First-principles data

## rhombohedral AcSe2Tl (R-3m, rhombohedral)
r²SCAN+rVV10 results
distance to the next valence band: 0.94 eV

## monoclinic Rb2HPO4·2H2O (P2_1/c, monoclinic)
r2SCAN results
hole mass (normal to the bc plane): 25 m_e

## KTaSi3O9 (P-6c2)
r2SCAN results
distance to the next valence band: 0.03 eV

## monoclinic HfS4Sn (C2/m, monoclinic)
rVV10 results
volume: 23 Å³/atom

## hexagonal RuSb2Y6(10-10) surface (P-62m, hexagonal), 21.1 Å thick film
r2SCAN results
work function: 3.0 eV

## SrCa3Au2Zn6 (Pm)
r2SCAN results
remark: doubtful: the cells may differ in a second way, such as a distortion that only some of them made, so their differences needn't come from the stated change
energy of mixing from Ca2AuZn3 and Sr2AuZn3 in the Cm structure: 8.444 meV/atom

## C20H17ClN2O4 (P1)
r²SCAN + SOC results
valence spin splitting: 0.00 meV
conduction spin splitting: 0.00 meV

## Sr3Si2O7 (I4/mmm)
r2SCAN results
volume: 11 Å³/atom